Simulation summary

Formula, Symmetry, System, Theory, Remark, Result
amorphous Te71Se18Ge11, -, -, r2SCAN+rVV10, a learned potential made the glass, mass density (ρ) 5.35 g/cm³
Tm2Ni3Si5, Ibam, -, r2SCAN, -, bulk elastic modulus 149 GPa
Ba3GaPu2O9, P-3m1, -, r2SCAN, -, modulus of the Pu atomic spin moment with SO coupling 2.94 μ_B; net spin moment with SOC 6.66 μB per formula unit
Ga9Pt2Y3, "Immm, orthorhombic", (112) facet, r2SCAN, -, γ_surf 1.23 J/m²
InPd2, "C2/m, monoclinic", "(110) facet, 14.7 Å thick film", PBEsol, -, "near-Fermi-level density of states (DOS, window half-width ≈ 0.2 eV) 0.348 states/eV per atom"
CuCa5O6, "C2/m, monoclinic", -, r2SCAN+U, -, calculated density 3.81 g/cm³; energy relative to competing phases 79 meV atom⁻¹
BaSeF, C2/m, -, r2SCAN+rVV10, -, elastic modulus c44 22.6 GPa; elastic modulus c55 32.4 GPa; elastic modulus c66 25.2 GPa; elastic modulus c15 -0.1 GPa; elastic modulus c25 -3.5 GPa; elastic modulus c35 -0.4 GPa
ReMoTiS6, "Cm, monoclinic", uniaxial strain ε = +3.6% along [100], r2SCAN+D3(BJ), -, average volume per atom 18.2 Å³/atom
orthorhombic As2O5(100)/cubic AlP(100) stack, -, -, r2SCAN+rVV10, -, work of separation 2.23 J/m²; shortest film–substrate distance 1.76 Å; interface dipole (ID) 0.28 eV
AcAgOS, P4/nmm, -, r2SCAN, -, Vzz(Ag) -0.66 ×10²¹ V/m²; asymmetry parameter of the electric field gradient at Ag 0.00; Vzz(Ac) 20.8 ×10²¹ V/m²; asymmetry parameter of the electric field gradient at Ac 0.00; Vzz(O) 0.61 ×10²¹ V/m²; asymmetry parameter of the electric field gradient at O 0.00
Al2YbSi2, "P-3m1, trigonal", -, r2SCAN, -, DOS at the Fermi level 0.39 per eV per atom
HfCu2K2Se4, "C2/m, monoclinic", -, r2SCAN, -, electron effective mass along [010] 0.22 m₀; electron effective mass along a direction 4° from [001] 0.75 m₀; electron effective mass m* along a direction tilted 4° from the reciprocal axis a* 3.6 m₀
strontianite (SrCO3), -, -, r2SCAN, -, vib. free energy (50 K) 97 meV atom⁻¹; vib. free energy (100 K) 96 meV atom⁻¹; vib. free energy (200 K) 85 meV atom⁻¹; vib. free energy (298 K) 68 meV atom⁻¹; vib. free energy (600 K) -15 meV atom⁻¹; vib. free energy (1000 K) -175 meV atom⁻¹
ZrLu2O5, "Cmcm, orthorhombic", "missing O atom, 8f lattice site located at 0, 0.05, 0.62", DD-RSH-CAM, -, (+2/+1) level relative to the valence band maximum 4.29 eV; (+2/+1) level's depth below the conduction band minimum 3.07 eV; (+1/0) level relative to the valence band maximum 5.34 eV; (+1/0) level's depth below the conduction band minimum 2.02 eV; (0/−1) level relative to the valence band maximum 6.60 eV; (0/−1) level's depth below the conduction band minimum 0.76 eV
Zn4Ba, "I4/mmm, tetragonal", -, r2SCAN, -, ρλ product along the least favorable axis 17.9 ×10⁻¹⁶ Ω m²
L10 NiCo, -, -, r2SCAN, not an altermagnet, spin polarisation of the current along its most favourable direction 0.00 %; largest altermagnetic splitting between spin-up and spin-down bands 0.00 eV; average AM spin splitting 0.000 eV
Ta2Ca2O7, "C2/m, monoclinic", "Ni on the Ta site, growth conditions most conducive to defect formation", r2SCAN with HSE06 band edges, further charges may be stable, "E_f(q = +3, EF = E_VBM) 2.05 eV; E_f(q = +1, EF = E_VBM) 2.41 eV; E_f(q = 0, EF = E_VBM) 3.75 eV; E_f(q = -1, EF = E_VBM) 5.55 eV; E_f(q = -2, EF = E_VBM) 8.46 eV"
BaNa4As2, "R-3m, rhombohedral", -, HSE06, -, computed minimum direct band gap 1.214 eV; hole eff. mass (directional harmonic avg.) 0.612 m₀
Sc2TmLi3Se6, "C2/m, monoclinic", -, r2SCAN, 4f levels left out, distance to the convex hull 3 meV atom⁻¹; calculated density 4.91 g/cm³
Gd2HfN3, P-3m1, -, r2SCAN, -, free-carrier plasma frequency 4.74 eV; Fermi velocity vF (rms) 8.16 ×10⁵ m/s; product of resistivity and mean free path 18.3 ×10⁻¹⁶ Ω m²; minimum plasma energy ħω_p 3.52 eV; ħω_p (max) 5.25 eV; ρλ product along the best axis 15.2 ×10⁻¹⁶ Ω m²
Y2ZnGa9, P4/mmm, -, r2SCAN, -, bulk elastic modulus 69 GPa
CuAgIr4, "Amm2, orthorhombic", "+2.4% strain along the [010] axis, no transverse cell relaxation", r2SCAN, -, ⟨dNN⟩ 2.639 Å; min. Ag–1NN distance 2.702 Å; longest Ag–neighbour distance in the first coordination sphere 2.836 Å
ThBe4N4, "P42/mmc, tetragonal", -, r2SCAN, -, net spin moment 0.00 μB per atom
Al2Pt2MgLa, "P-3m1, trigonal", -, r2SCAN, -, formation enthalpy -1.03 eV per atom